First-principles data

## RbMnBiCl6 in P312
HSE06 results
remark: another spin order may be lower
total magnetic moment: 5.00 μB per formula unit

## Cs2I6SnSr in P2_1/c, #14
r2SCAN+rVV10 results
total magnetic moment: 0.00 μB per formula unit

## Co3CuTi2 in R-3m, #166
r²SCAN results
remark: doubtful; another spin order may be lower
total magnetic moment: 2.38 μB per formula unit

## MnCu14Ge in P4/mmm
mTASK results
remark: another spin order may be lower
total magnetic moment: 4.56 μB per formula unit

## Be3FLiO3 in R-3m, #166
r²SCAN results
total magnetic moment: 0.00 μB per formula unit

## Mn4MoN5 in I4/m, #87
r²SCAN results
total magnetic moment: 0.00 μB per formula unit

## TmPt3B in P4mm
PBE results
remark: 4f moments left out
total magnetic moment: 0.00 μB per formula unit

## MnAlSi in Pnma
r²SCAN results
total magnetic moment: 0.00 μB per formula unit

## Co2O7Sr3 in Ccce, #68
r²SCAN results
remark: the magnetic order is undecided
total magnetic moment: 4.89 μB per formula unit

## CaIr2P2 in P3_221, #154
r2SCAN+rVV10 results
total magnetic moment: 0.00 μB per formula unit

## F4InNa in I4_1/amd, #141
r²SCAN results
total magnetic moment: 0.00 μB per formula unit

## BiCo7Si16 in Fm-3m, #225
r²SCAN results
total magnetic moment: 0.00 μB per formula unit

## Li2ThI6 in P-31c
r2SCAN+rVV10 results
total magnetic moment: 0.00 μB per formula unit

## Be2Nb4SiZr in I4/mcm, #140
r²SCAN results
total magnetic moment: 0.00 μB per formula unit

## RbAsF6 in R-3m
r²SCAN results
total magnetic moment: 0.00 μB per formula unit

## B2Co2CrTi in P-62m, #189
PBE results
remark: another spin order may be lower
total magnetic moment: 1.04 μB per formula unit

## Au3LaSi2 in P6/mmm, #191
r²SCAN results
remark: the magnetic order is undecided
total magnetic moment: 0.30 μB per formula unit

## As7Co12La2 in P-6, #174
r²SCAN results
total magnetic moment: 11.12 μB per formula unit

## Hf3NTa in Pm-3m, #221
r²SCAN results
total magnetic moment: 0.00 μB per formula unit

## Ba3O7Ta2 in I4/mmm, #139
r²SCAN results
total magnetic moment: 0.00 μB per formula unit

## Au3In20NbSe32 in Cm, #8
r2SCAN+rVV10 results
remark: the magnetic order is undecided
total magnetic moment: 0.00 μB per formula unit

## Ba4Mn3O12Zr in R-3m, #166
r2SCAN+U results
total magnetic moment: 0.00 μB per formula unit

## KLiO4W in P6_3, #173
HSE06 results
total magnetic moment: 0.00 μB per formula unit

## Mo4O6Tl in P4/mbm, #127
r²SCAN results
total magnetic moment: 0.00 μB per formula unit

## CoNb2O6 in P42/mnm
PBEsol results
remark: other calculations of this phase find no net moment
total magnetic moment: 3.00 μB per formula unit

## CsGdSe2 in R-3m, #166
HSE06 results
remark: other calculations of this phase find no net moment
total magnetic moment: 7.0 μB per formula unit

## Cu3Sc2Ti in Cmmm, #65
HSE03 results
remark: another spin order may be lower
total magnetic moment: 1.98 μB per formula unit

## B5C27LiN4 in Pmm2, #25
r²SCAN results
total magnetic moment: 0.00 μB per formula unit

## In2O6Te in P321, #150
r²SCAN results
total magnetic moment: 0.00 μB per formula unit

## Se2Sn in P6_3mc, #186
r2SCAN+rVV10 results
total magnetic moment: 0.00 μB per formula unit

## Sc2CoGa in P4/mmm
r²SCAN results
remark: other calculations of this phase find no net moment
total magnetic moment: 0.84 μB per formula unit

## PtSeTe in C2/m, #12
r2SCAN+rVV10 results
total magnetic moment: 0.00 μB per formula unit